DFT results

C1 Se2 (#164) by LDA → cell volume V 46.92 Å³, number of formula units Z 1, volume per atom 15.64 Å³
Sn1 Zn1 (#119) by PBE → volume of the conventional unit cell (Z = 2) 92.52 Å³, volume per atom 23.13 Å³
Hf3 O8 Si1 (#121) by CHGNet 0.3.0 (machine-learned potential) → volume of the conventional unit cell 257.5 Å³, number of atoms in the cell 24
Ag1 Pd1 Tl1 Zn1 (#216) by optB86b-vdW → volume of the unit cell 281.5 Å³, number of atoms in the cell 16
CsCl-type CsAu by LAK → cell volume V (Z = 1) 84.24 Å³
Si5C4Ge (R3m) by LDA → volume of the unit cell (hexagonal axes) 357.0 Å³, number of atoms in the cell 30
Cu8 Hg1 (#139) by SevenNet-l3i5 (machine-learned potential) → unit-cell volume 233.2 Å³, number of formula units Z 2
Bi2 Li1 Na1 Te4 (#10) by r2SCAN → unit cell volume (8 atoms) 252.0 Å³
Gd2S3-type Sc2O3 by r2SCAN+rVV10 → unit-cell volume 204.6 Å³, number of formula units Z 4, volume per atom 10.23 Å³
La2 O6 Sr1 Zr1 (#146) by PBEsol → cell volume V (hexagonal axes) 470.8 Å³, number of atoms in the cell 30
N2 Sn1 Zn1 (#156) by LDA → cell volume 52.42 Å³, number of formula units Z 1
Mn1 Ta7 Ti4 (#123) by r2SCAN → unit cell volume (12 atoms) 210.0 Å³, volume per atom 17.50 Å³
Al1 Cu3 Lu3 Si2 (#36) by r2SCAN → unit cell volume (36 atoms) 632.5 Å³
Am2 La1 Ni1 O6 (#10) by r2SCAN → conventional cell volume (Z = 1) 135.6 Å³
ZrSn2GeO8 (I-4) by MACE-MPA-0 (machine-learned potential) → volume of the conventional unit cell 270.9 Å³, number of atoms in the cell 24, volume per atom 11.29 Å³
Fe7Sb10O18Cl8 (P-1) by r2SCAN+U+rVV10 → cell volume V (Z = 1) 759.4 Å³, volume per atom 17.66 Å³